Calculations on tetragonal InYAg₂S₄ (space group I4̄) with revPBE yield a cell volume of 431.7 Å³ and a number of formula units Z of 2. With MACE-MPA-0 (machine-learned potential), we obtain for orthorhombic FeNi (space group Pmmn) a volume of the conventional unit cell of 46.05 Å³ and a number of formula units Z of 2. With GGA-PBEsol, we obtain for rhombohedral In₃TiO₆ (space group R3) a unit cell volume (hexagonal axes) of 366.1 Å³, a number of atoms in the cell of 30 and a volume per atom of 12.20 Å³. Calculations on CaSiO3 (space group P21/c) with r²SCAN yield a unit-cell volume of 490.8 Å³ and a number of atoms in the cell of 40. Calculations on In5Ga2Sb7 (space group R3m) with MACE-MPA-0 (machine-learned potential) yield a unit cell volume (hexagonal axes) of 1441 Å³ and a number of formula units Z of 3. Calculations on hexagonal Bi₃CuLa₅ (space group P6₃/mcm) with r²SCAN yield a volume of the unit cell (Z = 2) of 569.9 Å³. Calculations on monoclinic In₂Li₂SiS₆ (space group Cc) with rVV10 yield a unit cell volume of 982.1 Å³, a number of formula units Z of 4 and a volume per atom of 22.32 Å³. Calculations on monoclinic Pt₃Si₄ (space group C2/m) with r²SCAN yield a unit cell volume of 223.5 Å³ and a number of atoms in the cell of 14. With r2SCAN+rVV10, we obtain for trigonal SnBiAgSe₃ (space group P3m1) a unit cell volume of 152.4 Å³, a number of formula units Z of 1 and a volume per atom of 25.40 Å³. With GGA-PBEsol, we obtain for WC (space group P63mc) a unit cell volume of 99.85 Å³, a number of formula units Z of 4 and a volume per atom of 12.48 Å³. Calculations on monoclinic GaTlS₂ with HSEsol yield a unit cell volume (64 atoms) of 1569 Å³ and a volume per atom of 24.51 Å³. With rev-vdW-DF2, we obtain for rhombohedral GaBiSnTe₄ (space group R3m) a cell volume V (hexagonal axes, 21 atoms) of 653.3 Å³.